DFT results

Within r2SCAN+rVV10 shifted to the HSE06 gap, β-KBiP2Se6 is found to have a theoretical absorption edge offset above Eg of 0.15 eV, a photon energy hν at the 10 per micron onset of direct absorption of 2.81 eV, an α_dir(589 nm) of 0.00 per μm and an ideal solar cell efficiency for a 0.5 μm thick absorber with direct absorption only of 8.8 %.